r2SCANh gives NaAsP2S6 [P1] a unit cell volume (Z = 1) of 243.3 Å³.
WC gives BaLuO6I [P312] a conventional cell volume (Z = 1) of 150.1 Å³.
r2SCAN predicts that TaHf5 [P-62m] has a unit cell volume of 129.7 Å³ and a number of formula units Z of 1.
RPBE predicts that ZrCuRbS3 [Cmcm] has a cell volume V of 586.1 Å³, a number of atoms in the cell of 24 and a volume per atom of 24.42 Å³.
r2SCAN gives VMo2Cr [R-3m] a unit cell volume (hexagonal axes, 24 atoms) of 344.2 Å³.
AM05 predicts that CoCdLi2N2 [Cm] has a unit cell volume of 133.4 Å³ and a number of atoms in the cell of 12.
PBEsol gives AgCuPd2Ca4P4 [Imm2] a volume of the conventional unit cell (Z = 2) of 463.8 Å³.
vdW-DF-cx gives PdGeS2Se [C2/m] a volume of the unit cell of 436.9 Å³, a number of formula units Z of 4 and a volume per atom of 21.85 Å³.
r2SCAN+rVV10 gives ordered GeTe0.875Se0.125 [R3m] a cell volume (hexagonal axes) of 1285 Å³, a number of atoms in the cell of 48 and a volume per atom of 26.77 Å³.
PBEsol predicts that Cu [Fm-3m] has a cell volume V (4 atoms) of 45.80 Å³.
PBE predicts that SnHfO4 [P-4m2] has a unit cell volume of 70.67 Å³ and a number of atoms in the cell of 6.
PBEsol predicts that GaAl5Mn2 [Pbam] (remark: not the ground state) has a volume of the conventional unit cell of 222.8 Å³ and a number of formula units Z of 2.
r2SCAN gives HfAl3Si [Cmcm] a unit cell volume (160 atoms) of 2808 Å³ and a volume per atom of 17.55 Å³.
r2SCAN+U gives FeNa2TeO6 [P-31c] a volume of the conventional unit cell (Z = 2) of 235.2 Å³.
r2SCAN gives In2Sc4AsTe [Cmmm] a volume of the conventional unit cell of 388.9 Å³, a number of formula units Z of 2 and a volume per atom of 24.30 Å³.
LDA gives ordered Zr0.75Ti0.25Si [Pm] a unit cell volume of 130.9 Å³, a number of atoms in the cell of 8 and a volume per atom of 16.36 Å³.
r2SCAN predicts that CrNi3Cu [C2/c] has a unit-cell volume (Z = 4) of 222.4 Å³.
r2SCAN predicts that monocalcium aluminate [P6_322] has a unit-cell volume of 186.1 Å³ and a number of formula units Z of 2.
r2SCAN predicts that InKRb2Br4 [P2/m] has a cell volume V (Z = 1) of 311.2 Å³.
r2SCAN gives LiScZr15O31 [P1] a unit cell volume of 566.9 Å³, a number of formula units Z of 1 and a volume per atom of 11.81 Å³.
LDA gives ZnLi3 [P6_3/mmc] a unit cell volume of 120.7 Å³ and a number of atoms in the cell of 8.
vdW-DF-cx predicts that Na4SeS5 [Cm] has a unit cell volume (20 atoms) of 426.7 Å³ and a volume per atom of 21.33 Å³.
r2SCAN predicts that Zn3Cd3S4Se2 [C2] has a cell volume (Z = 2) of 560.8 Å³.
PBE+U predicts that Co2Sc2Ba4O9 [Fmmm] has a unit cell volume (Z = 4) of 1115 Å³.
PBE gives SrPd2As2 [I4/mmm] a unit cell volume of 204.5 Å³ and a number of atoms in the cell of 10.
SevenNet-0 (machine-learned potential) gives AlGa2InAs4 [I-42m] a unit cell volume of 401.1 Å³ and a number of atoms in the cell of 16.
r2SCAN predicts that Th4NSe3 [Cmmm] has a cell volume of 386.7 Å³ and a number of formula units Z of 2.
r2SCAN+rVV10 gives InGeSbS [P3m1] a conventional cell volume (Z = 1) of 112.8 Å³.
r2SCAN+U predicts that MgV4O10 [P-1] has a cell volume (15 atoms) of 182.0 Å³.
MACE-MPA-0 (machine-learned potential) gives Zn6ScY [P4/mmm] a cell volume V of 135.7 Å³, a number of atoms in the cell of 8 and a volume per atom of 16.97 Å³.
PET-OMat-S (machine-learned potential) gives AlMgAsSe [R3m] a unit-cell volume (hexagonal axes, 12 atoms) of 302.0 Å³.
r2SCAN+rVV10 predicts that Sc3Sb2Se [Immm] has a conventional cell volume (Z = 2) of 282.4 Å³ and a volume per atom of 23.53 Å³.